Ni5Si2 (C2/c, monoclinic) by GGA-PBEsol (remark: doubtful: it relaxed to a cell whose proportions differ from the given one's by over 8%) -> conventional cell volume (Z = 4) 302.0 Å³, volume per atom 10.78 Å³
Cu4Sc5Zr (P4/mmm, tetragonal) by r2SCAN meta-GGA -> conventional cell volume 183.2 Å³, number of atoms in the cell 10
CaO4SnZn2 (Pmm2, orthorhombic) by GGA-PBEsol -> conventional cell volume 126.9 Å³, number of atoms in the cell 8
CdZn4Te5 (Cm) by SevenNet-l3i5 (machine-learned potential) -> conventional cell volume (20 atoms) 617.3 Å³
CuNiO2 (P63/mmc, hexagonal) by r2SCAN+U -> conventional cell volume (Z = 2) 84.08 Å³
Li2SnF6 (P-31m) by r2SCAN meta-GGA -> conventional cell volume (9 atoms) 95.62 Å³, volume per atom 10.62 Å³
CdO4Sb2 (P21/m, monoclinic) by r2SCAN+D4 -> conventional cell volume (Z = 2) 225.8 Å³
Fr2Cs3NaH6 (Cm) by r2SCAN+SOC -> conventional cell volume 708.9 Å³, number of atoms in the cell 24
CuF6I (R-3, rhombohedral) by GGA-PBEsol -> conventional cell volume (hexagonal axes, 24 atoms) 413.5 Å³
Mg7ZnO8 (Pmmm) by r2SCAN meta-GGA -> conventional cell volume (16 atoms) 148.8 Å³
AgPd4 (C2/m, monoclinic) by EAM (force field) -> conventional cell volume 151.1 Å³, number of formula units Z 2
AuZr7 (P4/mmm, tetragonal) by AM05 -> conventional cell volume 168.3 Å³, number of atoms in the cell 8
Ta2Nb2V7Ge (P3m1) by r2SCAN meta-GGA -> conventional cell volume 179.8 Å³, number of atoms in the cell 12
HfPtSc (Fddd, orthorhombic) by GGA-PBE -> conventional cell volume 978.2 Å³, number of atoms in the cell 48
PSiV (P4/nmm, tetragonal) by GGA-PBEsol -> conventional cell volume (Z = 2) 77.85 Å³
Al5Rh (I4/mcm, tetragonal) by r2SCAN meta-GGA -> conventional cell volume 394.4 Å³, number of atoms in the cell 24